Calculated properties

## Na2AsH (space group I4mm)
HSE06 results
calculated band gap: 1.74 eV

## rhombohedral Cd2BiSbO6 (space group R3)
r2SCAN results
density: 7.918 g/cm³
mean distance to the nearest neighbour: 2.086 Å
lattice constant a: 5.715 Å
lattice constant c: 14.49 Å
mean distance from Bi to its 6 nearest neighbours: 2.379 Å
mean distance from Sb to its 6 nearest neighbours: 2.004 Å

## monoclinic K4NpO2(SO4)2Cl (space group P2/c)
r2SCAN shifted to the HSE06 gap results
refractive index at 589 nm (along b): 1.53
refractive index at 589 nm (at 40° from c): 1.54
refractive index at 589 nm (at 15° from a): 1.63

## 3R-Ta2CS2 (space group R-3m)
r2SCAN+rVV10 results
formation energy: -1.08 eV per atom

## monoclinic K3UPu2S6 (space group C2/m)
r2SCAN+rVV10 results
site moments (U): 2.41 μB
site moments (Pu): 4.83 μB

## AlAs/Si1−xGex (x = 0.90625) interface on a (110) GaAs substrate
HSE06+SOC results
remark: this method failed a lab check: barrier for electrons
electron barrier from the first layer into the second: -0.007 eV

## triclinic GeReS3 (space group P1)
HSE06 results
calculated band gap: 1.61 eV

## film of Pm-3m NiAl(111) on R-3m Bi2Te3(0001)
r2SCAN+rVV10 results
shortest distance across: 2.42 Å

## monoclinic aluminium monosulfide (space group P2/m)
r2SCAN results
density: 2.07 g/cm³
cohesive energy: 4.27 eV/atom

## tetragonal MgNb4Pt5 (space group P4/mmm)
r2SCAN results
field gradient Vzz (Mg): 0.01 ×10²¹ V/m²

## GaAl2As3 (space group Cc)
r2SCAN results
remark: signs depend on the cell's orientation
piezoelectric stress coefficient (e31): -0.07 C/m²
piezoelectric stress coefficient (e32): -0.07 C/m²
piezoelectric stress coefficient (e33): 0.14 C/m²
piezoelectric stress coefficient (e35): 0.00 C/m²

## a-Ti0.8Nd0.2O1.9 gate dielectric on GaN
r2SCAN with hybrid band edges results
remark: a learned potential made the glass; this method failed a lab check: barrier for electrons; 4f levels left out
electron barrier: 0.722 eV

## monoclinic Y4GaPSe2 (space group P2/m)
r2SCAN results
shear modulus: 47.7 GPa
Young's modulus: 118 GPa
Poisson ratio: 0.24
density: 5.24 g/cm³
hydrostatic bulk modulus: 74.1 GPa
universal anisotropy index: 0.72

## monoclinic Pb6Se5 (space group C2/m)
r2SCAN+SOC results
remark: The undoped crystal's own electrons and holes change the coefficient by 10 μV/K or more up to 10²⁰ per cm³ at 300 K, up to 10²¹ at 600 K and up to 10²¹ at 900 K, and the second set's often at heavier doping and lower temperature too. Those values, of which some even have their sign reversed, hang on the overlap, and on giving electrons and holes the same relaxation time. r2SCAN can close a real gap. HSE06 gives these bands no gap
undoped conductivity over relaxation time (best conducting, 300 K): 56 ×10¹⁸ per Ω m s
undoped conductivity over relaxation time (best conducting, 600 K): 68 ×10¹⁸ per Ω m s
undoped conductivity over relaxation time (best conducting, 900 K): 81 ×10¹⁸ per Ω m s
undoped conductivity over relaxation time (second, 300 K): 45 ×10¹⁸ per Ω m s
undoped conductivity over relaxation time (second, 600 K): 51 ×10¹⁸ per Ω m s
undoped conductivity over relaxation time (second, 900 K): 58 ×10¹⁸ per Ω m s

## monoclinic SrHgF5 (space group C2/c)
r2SCAN shifted to the HSE06 gap results
refractive index at 589 nm (along c): 0.76
refractive index at 589 nm (perpendicular to the bc plane): 1.18
refractive index at 589 nm (along b): 1.91

## Na2Cu(C5O5)2·6H2O (space group P-1)
r2SCAN+rVV10 results
calculated band gap: 1.40 eV

## 2D heterostructure HfSeS/WSeS
r2SCAN+rVV10 with HSE06 band edges results
remark: this method failed a lab check: barrier for holes
hole barrier from the lower sheet into the upper: 0.232 eV

## monoclinic VN2F4 (space group P2/m)
r2SCAN+U+rVV10 results
site moments (V): 0.77 μB

## Tl3BiS3 (space group P21/m)
r2SCAN+rVV10 shifted to the HSE06 gap results
refractive index at 589 nm (perpendicular to the bc plane): 4.05
refractive index at 589 nm (along b): 4.17
refractive index at 589 nm (along c): 4.25

## C8H12Cl2CuN6 (space group P21/c)
r2SCAN+rVV10 results
field gradient Vzz (Cu): -10.9 ×10²¹ V/m²
field gradient's asymmetry (Cu): 0.03
quadrupole coupling size (Cu): 57.7 MHz
highest NQR line (Cu): 28.9 MHz
field gradient Vzz (Cl): 12.3 ×10²¹ V/m²
field gradient's asymmetry (Cl): 0.17

## hexagonal zinc telluride (space group P6422), -1% (10-10) biaxial strain
r2SCAN results
calculated band gap: 0.98 eV
observed: unstrained ZnTe (cubic, F-43m): band gap = 2.26 eV (300 K)

## orthorhombic K2Mg3GeAs4 (space group C222)
r2SCAN+rVV10 results
mean Bader charge (K): 0.81 e
mean Bader charge (Mg): 1.59 e
mean Bader charge (Ge): 0.29 e
mean Bader charge (As): -1.67 e

## tetragonal PdAuIn4(101) slab (space group P4/mmm), 7.4 Å slab
HSE06 results
calculated band gap: 0.00 eV

## tetragonal KAlPo2 (space group I4/mcm)
r2SCAN+rVV10 results
volume: 34.1 Å³ per atom

## tetragonal CaAu2Ga2 (space group P4/nmm)
r2SCAN results
plasma frequency: 5.41 eV
rms Fermi velocity: 7.91 ×10⁵ m/s
resistivity times mean free path: 13.7 ×10⁻¹⁶ Ω m²
lowest plasma frequency: 3.13 eV
highest plasma frequency: 6.25 eV
resistivity times mean free path along best axis: 10.2 ×10⁻¹⁶ Ω m²

## tetragonal magnesium gallium sulfide (space group P-42m)
r2SCAN shifted to the HSE06 gap results
refractive index at 589 nm (across c): 2.30
refractive index at 589 nm (along c): 2.29

## monoclinic Sc3MgN (space group Pm)
r2SCAN results
states at the Fermi level: 0.65 per eV per atom

## monoclinic Mg7Zn2Al2 (space group C2/m)
r2SCAN results
field gradient Vzz (Zn): 0.88 ×10²¹ V/m²
field gradient's asymmetry (Zn): 0.27
quadrupole coupling size (Zn): 2.59 MHz
highest NQR line (Zn): 0.767 MHz
field gradient Vzz (Al): 1.04 ×10²¹ V/m²
field gradient's asymmetry (Al): 0.62

## orthorhombic BaCa2Ga4 (space group Immm)
r2SCAN results
permittivity at 633 nm (ε1): 0.45
permittivity at 633 nm (ε2): 15

## vysotskite (palladium monosulfide) (space group P42/m)
Boltzmann equation in r2SCAN results
share of the lattice thermal conductivity that is tunnelling between modes at 300 K by the Boltzmann equation in r2SCAN: 1.00 %
ratio of the best direction's lattice thermal conductivity to the worst's at 300 K by the Boltzmann equation in r2SCAN: 1.30
lattice thermal conductivity in its worst direction at 300 K by the Boltzmann equation in r2SCAN: 18.15 W/(m K)
mean width of the phonons, as a share of their frequency, at 300 K by the Boltzmann equation in r2SCAN: 0.30 %
mean lattice thermal conductivity in r2SCAN at 300 K: 21.79 W/(m K)

## trigonal Y2ScN3 (space group P-3m1)
r2SCAN results
mean longitudinal polar phonon: 71 meV

## trigonal Ba6NiAu (space group P-31c)
MACE-MPA-0 (machine-learned potential) results
bulk modulus: 12 GPa